InZr4C3 (space group P63/mmc, #194)
functional: DFT (r2SCAN)
Zr 4d partial density of states at the Fermi level per eV per Zr atom: 0.32
In 5s partial density of states at the Fermi level per eV per In atom: 0.033
In 5p partial density of states at the Fermi level per eV per In atom: 0.17
C 2p partial density of states at the Fermi level per eV per C atom: 0.037

Fm-3m MgO(100) on F-43m GaAs(100), fit 2
functional: r2SCAN+rVV10 with dielectric-dependent hybrid r2SCAN band edges
remark: this method missed its lab check
valence band step from GaAs to MgO: -4.22 eV
conduction band step from GaAs to MgO: 3.19 eV
expt.: the interface of MgO with GaAs: valence band offset 4.2 eV (in size, (001) face, MgO on GaAs(001), photoemission), conduction band offset 2.2 eV (in size, (001) face, MgO on GaAs(001), photoemission)

InAuPtMg (space group F-43m, #216)
functional: DFT (r2SCAN)
E_f: -0.56 eV atom⁻¹

GeAs2Se4(0001) surface (space group R-3m, #166), Se termination above As
functional: r2SCAN+rVV10
surface energy: 0.17 J m⁻²

SnSb (space group Cmcm, #63)
functional: r2SCAN+rVV10
Sn 5s partial density of states at the Fermi level per eV per Sn atom: 0.080
Sn 5p partial density of states at the Fermi level per eV per Sn atom: 0.24
Sb 5s partial density of states at the Fermi level per eV per Sb atom: 0.037
Sb 5p partial density of states at the Fermi level per eV per Sb atom: 0.33

GaMg3C (space group Pm-3m, #221)
functional: vdW-DF2
wavenumber of the lowest-lying optical phonon at the Brillouin zone centre (negative if imaginary): 120.9 1/cm

ScZnRbF6 (space group Imma, #74)
functional: DFT (r2SCAN)
principal EFG component Vzz at the Rb site: -1.80 ×10²¹ V/m²
Rb-site field-gradient asymmetry parameter: 0.47
abs(CQ) for Rb: 5.80 MHz
highest pure quadrupole resonance frequency of rubidium: 3.01 MHz
principal EFG component Vzz at the Zn site: -4.37 ×10²¹ V/m²
Zn-site field-gradient asymmetry parameter: 0.23

YNaRb2Cl6 (space group P21/c, #14)
functional: r2SCAN+rVV10
abs(CQ) for Na: 0.190 MHz
highest pure quadrupole resonance frequency of sodium: 0.098 MHz
principal EFG component Vzz at the Y site: 0.36 ×10²¹ V/m²
Y-site field-gradient asymmetry parameter: 0.82

half-Heusler YNiSb(110)/cubic CdSe(110) interface
functional: r2SCAN+rVV10
work of separation per unit area: 1.75 J m⁻²
shortest film–substrate distance: 2.48 Å
interface dipole: -0.87 eV

Zn3MgSTe3 (space group R3m, #160)
functional: r2SCAN+D3(BJ)-ATM
wavenumber of the lowest-lying optical phonon at the Brillouin zone centre (negative if imaginary): 58.40 1/cm
ε∞ (isotropic average): 6.626
mean long-wavelength refractive index: 2.574

CdCeBa2Se5 (space group Cmc21, #36)
functional: r2SCAN+rVV10
ΔE_hull: 7 meV/atom
crystal binding energy relative to isolated atoms: 4.50 eV atom⁻¹
ρ: 5.69 g cm⁻³

Ru2TaHf (space group P4/mmm, #123)
functional: DFT (r2SCAN)
mean Bader effective charge QB of Hf: 1.54 e
mean Bader effective charge QB of Ta: 1.21 e
mean Bader effective charge QB of Ru: -1.38 e

BaAgZn2 (space group Pmmn)
functional: DFT (r2SCAN)
Drude plasma energy ħΩ_p: 4.50 eV
rms Fermi velocity ⟨v_F²⟩^(1/2): 6.18 ×10⁵ m/s
ρλ: 16.8 ×10⁻¹⁶ Ω m²
lowest plasma frequency ωp: 2.34 eV
largest intraband plasma frequency: 5.44 eV
product of resistivity and electron mean free path along the most favourable axis: 12.2 ×10⁻¹⁶ Ω m²

AuLaO2 (space group P2/c, #13)
functional: DFT (r2SCAN)
ρ: 8.371 g cm⁻³
average nearest-neighbor distance: 2.223 Å
a: 3.936 Å
lattice constant b: 8.391 Å
cell parameter along the c axis: 5.845 Å
interaxial angle β in the conventional cell: 130.9 °

Cr2TiZrGe2 (space group P21/m, #11), double counting: fixed, bands: pbesol, kelvin: 600
functional: PBEsol+DMFT at 600 K with a fixed double counting, paramagnetic
DMFT spectral gap in the paramagnetic state: 0.0 eV
m*/m_DFT from DMFT: 2.61
γ per formula unit (DMFT): 48.9 mJ/(mol K²)
long-time local moment from DMFT: 1.80 μB
DMFT instantaneous local magnetic moment: 2.72 μB

In3AlCd2Y6 (space group I4mm, #107)
functional: DFT (PBEsol)
N(E) within ~0.4 eV of EF: 0.661 states/eV per atom
Voigt–Reuss–Hill shear modulus: 30.89 GPa
isotropic Young's modulus in the Voigt–Reuss–Hill (VRH) scheme: 80.08 GPa
c11: 124.3 GPa
c12: 12.55 GPa
c13: 58.61 GPa

CsSi3As3 (space group Pbam, #55)
functional: r2SCAN+rVV10
E_f: -0.34 eV atom⁻¹

Li2CaPbBr6 (space group R3)
functional: DFT (PBEsol)
static dielectric constant ε0: 11.2

CeCr(BO3)2 (space group R-3)
functional: r2SCAN+U
average on-site IFC (Ce): 161 N/m
average on-site IFC (Cr): 372 N/m
average on-site IFC (B): 613 N/m
average on-site IFC (O): 329 N/m

monolayer GeS on Ru(10-10)
functional: r2SCAN+rVV10 with HSE06 band edges
remark: the sheet didn't stay whole; this method failed a lab check: a barrier's change between two contacts, against spectra
electron injection barrier: 0.466 eV
hole injection barrier: 1.934 eV

CdZn2Te3 (space group C2221)
functional: DFT (PBEsol)
polycrystalline shear wave velocity: 1.858 km s⁻¹
ΘD (elastic): 199.5 K

Ni2ScB2 (space group I4/mmm, #139)
functional: DFT (r2SCAN)
average Bader volume per Sc atom: 9.2 Å3
average Bader volume per Ni atom: 11.1 Å3
average Bader volume per B atom: 9.6 Å3

NiZnF6 (space group R-3, #148)
functional: r2SCAN+U
rms vibrational amplitude of zinc in the c direction at 298 K: 0.083 Å
√⟨u_⊥c²⟩ of Zn at 298 K: 0.088 Å
rms vibrational amplitude of nickel in the c direction at 298 K: 0.069 Å
√⟨u_⊥c²⟩ of Ni at 298 K: 0.076 Å
rms vibrational amplitude of fluorine in the c direction at 298 K: 0.106 Å
√⟨u_⊥c²⟩ of F at 298 K: 0.104 Å

AlGa2AuLa (space group Imm2, #44)
functional: DFT (r2SCAN)
real dielectric function ε1(633 nm): -1.6
ε″(633 nm): 28

a-Sb–Se (50 at.% Sb and 50 at.% Se)
functional: r2SCAN+rVV10
remark: a learned potential made the glass; this method failed its lab check; its conductivities tend to be low
Allen-Feldman thermal conductivity at 100 K: 0.154 W m⁻¹ K⁻¹
Allen-Feldman thermal conductivity at 150 K: 0.163 W m⁻¹ K⁻¹
Allen-Feldman thermal conductivity at 200 K: 0.167 W m⁻¹ K⁻¹
Allen-Feldman thermal conductivity at 250 K: 0.169 W m⁻¹ K⁻¹
Allen-Feldman thermal conductivity at 400 K: 0.171 W m⁻¹ K⁻¹
Allen-Feldman thermal conductivity at 500 K: 0.172 W m⁻¹ K⁻¹

NiSc2Mg2 (space group I4/mmm, #139)
functional: DFT (PBEsol)
E_f: -0.24 eV atom⁻¹

cubic PtSn2(110) contact on tetragonal Zr3GeO8(101)
functional: r2SCAN+rVV10 with HSE06 band edges
remark: this method failed a lab check: a barrier's change between two metals on one substrate
electron injection barrier: 2.31 eV
hole injection barrier: 3.40 eV

In3GaSb4 (space group P-4m2)
functional: DFT (LDA)
V/N: 32.2 A^3/atom

AlZnAsSe (space group R3m, #160), lead on the arsenic site (PbAs)
functional: r2SCAN, against HSE06's band edges
EA − EV: 1.21 eV
ionisation energy of the defect's deepest level with respect to the closer band edge: 1.20 eV

GaRbSi3O8 (space group P-1, #2)
functional: DFT (r2SCAN)
B/G ratio: 2.07
vl: 5.39 km s⁻¹
shear wave velocity: 2.92 km s⁻¹
mean sound velocity vm: 3.26 km s⁻¹
θD: 396 K
κ_min: 1.0 W m⁻¹ K⁻¹

Ni7FeB4 (space group Cmm2, #35)
functional: PET-OMat-S (machine-learned potential)
bulk modulus K: 249 GPa

RhCa2C2 (space group P-3m1, #164)
functional: DFT (r2SCAN)
Ca 3d partial density of states at the Fermi level per eV per Ca atom: 0.41
Rh 4d partial density of states at the Fermi level per eV per Rh atom: 0.18
C 2p partial density of states at the Fermi level per eV per C atom: 0.16